Computed values

Task: estimate the DFT (r2SCAN) result for Ce2SnH2 (I4/mmm).
Answer: volume-normalised absorption cross-section of a small spherical particle in water over 400–700 nm 16 μm²/μm³ and volume-normalised absorption cross-section of a small spherical particle in water over 700–1350 nm 5.2 μm²/μm³

Q: What does r²SCAN+rVV10 give for Sn2SrSb (P4/mmm, No. 123)?
A: The volume-normalised absorption cross-section of a small spherical particle in water over 400–700 nm is 12 μm²/μm³ and the volume-normalised absorption cross-section of a small spherical particle in water over 700–1350 nm is 2.2 μm²/μm³.

Task: estimate the DFT (r2SCAN) result for ZrTi5Mn4 (P4/mmm).
Answer: volume-normalised absorption cross-section of a small spherical particle in water over 400–700 nm 12 μm²/μm³ and volume-normalised absorption cross-section of a small spherical particle in water over 700–1350 nm 5.2 μm²/μm³

Q: What does DFT (r2SCAN) give for Sc5GeS4 (I4/m, No. 87)?
A: The volume-normalised absorption cross-section of a small spherical particle in water over 400–700 nm is 19 μm²/μm³ and the volume-normalised absorption cross-section of a small spherical particle in water over 700–1350 nm is 20 μm²/μm³.

Task: estimate the DFT (r2SCAN) result for PtYSi2 (Immm, No. 71).
Answer: volume-normalised absorption cross-section of a small spherical particle in water over 400–700 nm 12 μm²/μm³ and volume-normalised absorption cross-section of a small spherical particle in water over 700–1350 nm 6.3 μm²/μm³

Q: What does DFT (r2SCAN) give for NbTi2Te (P4/mmm, No. 123)?
A: The volume-normalised absorption cross-section of a small spherical particle in water over 400–700 nm is 13 μm²/μm³ and the volume-normalised absorption cross-section of a small spherical particle in water over 700–1350 nm is 4.1 μm²/μm³.

Q: What does DFT (r2SCAN) give for YAg2Al2 (I4/mmm)?
A: The volume-normalised absorption cross-section of a small spherical particle in water over 400–700 nm is 20 μm²/μm³ and the volume-normalised absorption cross-section of a small spherical particle in water over 700–1350 nm is 5.8 μm²/μm³.

Q: What does DFT (r2SCAN) give for Hf4MoIn3 (P4/mmm)?
A: The volume-normalised absorption cross-section of a small spherical particle in water over 400–700 nm is 11 μm²/μm³ and the volume-normalised absorption cross-section of a small spherical particle in water over 700–1350 nm is 4.1 μm²/μm³.

Task: estimate the DFT (r2SCAN) result for La2Ni3As (Fmmm).
Answer: volume-normalised absorption cross-section of a small spherical particle in water over 400–700 nm 19 μm²/μm³ and volume-normalised absorption cross-section of a small spherical particle in water over 700–1350 nm 4.4 μm²/μm³

Q: What does DFT (r2SCAN) give for Au4SrGe3 (P4/mmm, No. 123)?
A: The volume-normalised absorption cross-section of a small spherical particle in water over 400–700 nm is 17 μm²/μm³ and the volume-normalised absorption cross-section of a small spherical particle in water over 700–1350 nm is 6.4 μm²/μm³.

Task: estimate the DFT (r2SCAN) result for Sc2ZrN3 (Immm).
Answer: volume-normalised absorption cross-section of a small spherical particle in water over 400–700 nm 13 μm²/μm³ and volume-normalised absorption cross-section of a small spherical particle in water over 700–1350 nm 32 μm²/μm³

Task: estimate the r²SCAN+rVV10 result for PdBaAs (P-6m2, No. 187).
Answer: volume-normalised absorption cross-section of a small spherical particle in water over 400–700 nm 29 μm²/μm³ and volume-normalised absorption cross-section of a small spherical particle in water over 700–1350 nm 8.7 μm²/μm³

Q: What does DFT (r2SCAN) give for Sn2Ba (P63/mmc, No. 194)?
A: The volume-normalised absorption cross-section of a small spherical particle in water over 400–700 nm is 11 μm²/μm³ and the volume-normalised absorption cross-section of a small spherical particle in water over 700–1350 nm is 3.2 μm²/μm³.

Q: What does DFT (r2SCAN) give for Al4GaAg2 (R-3m, No. 166)?
A: The volume-normalised absorption cross-section of a small spherical particle in water over 400–700 nm is 6.4 μm²/μm³ and the volume-normalised absorption cross-section of a small spherical particle in water over 700–1350 nm is 1.6 μm²/μm³.

Task: estimate the DFT (r2SCAN) result for ScZrTi (P-6m2).
Answer: volume-normalised absorption cross-section of a small spherical particle in water over 400–700 nm 14 μm²/μm³ and volume-normalised absorption cross-section of a small spherical particle in water over 700–1350 nm 4.8 μm²/μm³

Q: What does DFT (r2SCAN) give for Sr2Pt3ZnSi4 (P-4m2)?
A: The volume-normalised absorption cross-section of a small spherical particle in water over 400–700 nm is 27 μm²/μm³ and the volume-normalised absorption cross-section of a small spherical particle in water over 700–1350 nm is 6.0 μm²/μm³.

Task: estimate the DFT (r2SCAN) result for VAl14 (P42/mnm).
Answer: volume-normalised absorption cross-section of a small spherical particle in water over 400–700 nm 4.9 μm²/μm³ and volume-normalised absorption cross-section of a small spherical particle in water over 700–1350 nm 1.7 μm²/μm³

Q: What does DFT (r2SCAN) give for Zr3Zn11 (Immm)?
A: The volume-normalised absorption cross-section of a small spherical particle in water over 400–700 nm is 15 μm²/μm³ and the volume-normalised absorption cross-section of a small spherical particle in water over 700–1350 nm is 5.6 μm²/μm³.

Task: estimate the DFT (r2SCAN) result for Tl4Pd2SrBa (Amm2, No. 38).
Answer: volume-normalised absorption cross-section of a small spherical particle in water over 400–700 nm 18 μm²/μm³ and volume-normalised absorption cross-section of a small spherical particle in water over 700–1350 nm 6.3 μm²/μm³

Q: What does DFT (r2SCAN) give for GaTiY (P4/nmm, No. 129)?
A: The volume-normalised absorption cross-section of a small spherical particle in water over 400–700 nm is 18 μm²/μm³ and the volume-normalised absorption cross-section of a small spherical particle in water over 700–1350 nm is 5.4 μm²/μm³.

Task: estimate the DFT (r2SCAN) result for Ga5InPd (P4/mmm, No. 123).
Answer: volume-normalised absorption cross-section of a small spherical particle in water over 400–700 nm 5.6 μm²/μm³ and volume-normalised absorption cross-section of a small spherical particle in water over 700–1350 nm 1.3 μm²/μm³

Q: What does DFT (r2SCAN) give for Ta6MoPt (I4/mmm)?
A: The volume-normalised absorption cross-section of a small spherical particle in water over 400–700 nm is 12 μm²/μm³ and the volume-normalised absorption cross-section of a small spherical particle in water over 700–1350 nm is 3.8 μm²/μm³.

Q: What does r²SCAN+rVV10 give for Cu2HgGeTe2Se2 (C2)?
A: The volume-normalised absorption cross-section of a small spherical particle in water over 400–700 nm is 9.9 μm²/μm³ and the volume-normalised absorption cross-section of a small spherical particle in water over 700–1350 nm is 4.2 μm²/μm³.

Q: What does DFT (r2SCAN) give for Y5SiS5 (C2/m)?
A: The volume-normalised absorption cross-section of a small spherical particle in water over 400–700 nm is 11 μm²/μm³ and the volume-normalised absorption cross-section of a small spherical particle in water over 700–1350 nm is 10 μm²/μm³.